Calculated properties

## Sn3GeTe3Se (space group R3m)
r2SCAN meta-GGA results
unit-cell volume (hexagonal axes): 755.1 Å³
number of formula units Z: 3

## BTaO4 (space group I4_1/amd)
DFT (PBEsol) results
unit-cell volume: 212.5 Å³
number of atoms in the cell: 24

## MoGeO4 (space group I-4m2)
DFT-LDA results
unit-cell volume (Z = 2): 137.4 Å³

## ScY2GaN4 (space group Cmmm)
SevenNet-l3i5 (machine-learned potential) results
conventional cell volume (16 atoms): 209.9 Å³
volume per atom: 13.12 Å³

## LiGaS2 (space group I-42d)
rev-vdW-DF2 results
cell volume: 323.8 Å³
number of atoms in the cell: 16

## Li2PdSb (space group F-43m)
DFT-LDA results
volume of the unit cell (16 atoms): 242.6 Å³

## LaInS2 (space group R-3m)
HSE06 hybrid DFT results
cell volume V (hexagonal axes): 349.2 Å³
number of atoms in the cell: 12

## InI3O9 (space group P63)
DFT (PBE) results
cell volume V (Z = 2): 443.5 Å³

## zinc-blende GaAs (space group F-43m)
GFN1-xTB (tight binding) results
cell volume (8 atoms): 192.6 Å³
volume per atom: 24.07 Å³

## Y5Ir2Zn (space group I4/mcm)
r2SCAN meta-GGA results
cell volume (Z = 4): 789.8 Å³
volume per atom: 24.68 Å³

## orthorhombic NiGe
PET-MAD-S 1.6 (machine-learned potential) results
unit cell volume: 106.4 Å³
number of atoms in the cell: 8

## MnCo5 (space group P-3m1)
r2SCAN meta-GGA results
unit-cell volume: 68.04 Å³
number of atoms in the cell: 6

## TaFePtPd (space group I-4m2)
r2SCAN meta-GGA results
cell volume (8 atoms): 118.3 Å³

## KMg4SbBi2 (space group P4/mmm)
DFT-LDA results
unit cell volume (8 atoms): 236.4 Å³
volume per atom: 29.55 Å³

## NaHf4AlSb2N2 (space group P6_3/mmc)
r2SCAN+rVV10 results
unit-cell volume (20 atoms): 355.0 Å³

## ordered Sn0.5Ge0.5 (space group Pmm2)
DFT (PBE) results
cell volume V (8 atoms): 239.5 Å³

## rutile NbO2
vdW-DF3-opt1 results
volume of the unit cell: 70.54 Å³
number of formula units Z: 2

## beta-Sn
DFT (PBE) results
cell volume V: 113.6 Å³
number of atoms in the cell: 4

## corundum-type V2O3
PET-OMat-S (machine-learned potential) results
unit cell volume (hexagonal axes): 321.6 Å³
number of formula units Z: 6

## Zr2InC MAX phase
DFT (PBEsol) results
unit cell volume (Z = 2): 142.6 Å³
volume per atom: 17.82 Å³

## (As4S4)(NH3)2 (space group C2)
r2SCAN+D4 results
unit cell volume (32 atoms): 587.8 Å³

## As4Se3 (space group R-3m)
rev-vdW-DF2 results
cell volume V (hexagonal axes, 21 atoms): 477.7 Å³

## TiTaGe2Si2 (space group F222)
SevenNet-l3i5 (machine-learned potential) results
unit cell volume: 371.5 Å³
number of formula units Z: 4
volume per atom: 15.48 Å³

## ordered CdS0.5Se0.5 (space group R3m)
DFT (PBE) results
volume of the conventional unit cell (hexagonal axes, 12 atoms): 335.6 Å³

## Rb3NpGe2O8 (space group C2/m)
r2SCAN+U results
unit cell volume: 486.1 Å³
number of atoms in the cell: 28

## MgAg3ZnGa (space group P2_1/m)
PET-OMat-S (machine-learned potential) results
unit-cell volume (12 atoms): 211.9 Å³

## CaNiRhP2 (space group I4/mmm)
r2SCAN meta-GGA results
unit-cell volume (20 atoms): 300.6 Å³

## Hf6N2O (space group P-31m)
MACE-MPA-0 (machine-learned potential) results
cell volume (Z = 1): 138.5 Å³

## BiSc3O6 (space group Pcca)
r2SCAN+rVV10 results
cell volume: 1039 Å³
number of atoms in the cell: 80

## PtPd2 (space group P-3m1)
MACE-MPA-0 (machine-learned potential) results
conventional cell volume (Z = 1): 46.46 Å³
volume per atom: 15.49 Å³

## SrPd5Bi2 (space group Immm)
r2SCAN meta-GGA results
unit cell volume (Z = 2): 342.4 Å³

## NaHg2InS4 (space group I-4)
r2SCAN+rVV10 results
conventional cell volume: 414.1 Å³
number of atoms in the cell: 16